Calculated properties

r2SCAN+U run on Cu2NiO3 (Pmmn) finished: site magnetic moment (max.) = 1.66 Bohr magnetons, Js = 0.00 T, min(E_non-FM) − EFM = -81 meV per magnetic atom
r2SCAN+rVV10 run on Ba5Pa3Te12 (P-62m) (remark: the magnetic order is undecided) finished: site magnetic moment (max.) = 0.37 Bohr magnetons, Js = 0.01 T, abs((N_↑ − N_↓)/(N_↑ + N_↓)) at EF = 100 %, min(E_non-FM) − EFM = 0.0 meV per magnetic atom
r2SCAN+U run on CuScO(AsO4) (Pnma) (remark: the magnetic order is undecided) finished: site magnetic moment (max.) = 0.71 Bohr magnetons, Js = 0.00 T, min(E_non-FM) − EFM = -0.4 meV per magnetic atom
r²SCAN run on Co6AlGe (P4/mmm) finished: site magnetic moment (max.) = 1.99 Bohr magnetons, Js = 1.187 T, abs((N_↑ − N_↓)/(N_↑ + N_↓)) at EF = 13 %, min(E_non-FM) − EFM = 149 meV per magnetic atom